[PET-MAD-S 1.6 (machine-learned potential)] ZrSnSe2Te2 [C2/m]: unit cell volume = 364.4 Å³, number of atoms in the cell = 12
[PET-OMAD-S (machine-learned potential)] L12 Pd3Ti: unit cell volume = 57.83 Å³, number of atoms in the cell = 4, volume per atom = 14.46 Å³
[PET-MAD-S 1.6 (machine-learned potential)] InPS2Se2 [C2]: cell volume (12 atoms) = 323.9 Å³
[SevenNet-l3i5 (machine-learned potential)] HfZr3O8 [Cmmm, #65]: conventional cell volume = 316.3 Å³, number of formula units Z = 2
[PBEsol] B2 ScPt [Pm-3m, #221]: volume of the unit cell = 34.64 Å³, number of formula units Z = 1
[rev-vdW-DF2] Hf3SSe3Te2 [Cm]: volume of the conventional unit cell = 473.2 Å³, number of formula units Z = 2, volume per atom = 26.29 Å³
[SevenNet-0 (machine-learned potential)] KTlF4 [I4/mcm, #140]: unit cell volume = 397.1 Å³, number of formula units Z = 4, volume per atom = 16.55 Å³
[HSE06+D3(BJ)] antimony selenobromide [R3m, #160]: volume of the conventional unit cell (hexagonal axes) = 258.0 Å³, number of formula units Z = 3, volume per atom = 28.66 Å³
[r2SCAN] Na2PbSb2 [Ibam]: unit cell volume (20 atoms) = 696.4 Å³
[PBEsol] Zn6WTeN8 [Pm]: volume of the conventional unit cell (16 atoms) = 197.0 Å³, volume per atom = 12.31 Å³
[r2SCAN] In5Sb3As2 [C2]: cell volume V (20 atoms) = 647.9 Å³, volume per atom = 32.40 Å³
[r2SCAN] LiAgZn2F8 [Cmmm]: unit-cell volume (Z = 2) = 296.6 Å³
[PET-OMat-S (machine-learned potential)] AlCo6InN2 [P4/mmm, #123]: unit cell volume = 108.7 Å³, number of formula units Z = 1
[SevenNet-l3i5 (machine-learned potential)] Pb4Se2STe [Cmmm, #65]: conventional cell volume = 489.5 Å³, number of atoms in the cell = 16, volume per atom = 30.59 Å³
[rVV10] ZrTiTe6 [P-1, #2]: unit cell volume = 472.5 Å³, number of atoms in the cell = 16
[PBE+U] Ba2TiSnO6 [Fm-3m, #225]: conventional cell volume (Z = 4) = 555.4 Å³
[AM05] CaMg2P2O8 [P-3]: volume of the unit cell (Z = 1) = 175.8 Å³
[r2SCAN] Sc2HfZr3Zn6 [I4mm, #107]: unit cell volume = 437.5 Å³, number of atoms in the cell = 24
[r2SCAN] delta-Al3Ni2 [P-3m1, #164]: volume of the conventional unit cell = 67.47 Å³, number of formula units Z = 1
[r2SCANh] yttrium fluoroselenide [Cmcm, #63]: cell volume = 262.2 Å³, number of formula units Z = 4
[r2SCAN+rVV10] TiCu4As2P2 [R-3m, #166]: unit cell volume (hexagonal axes) = 844.0 Å³, number of formula units Z = 6
[PET-MAD-S 1.6 (machine-learned potential)] AlGaP2 [P-4m2, #115]: unit cell volume = 81.54 Å³, number of atoms in the cell = 4
[r2SCAN+rVV10] MgGaAlSe4 [I-4, #82]: cell volume (Z = 2) = 351.1 Å³
[LDA] Nb3Rh [Fm-3m]: unit-cell volume = 256.3 Å³, number of formula units Z = 4, volume per atom = 16.02 Å³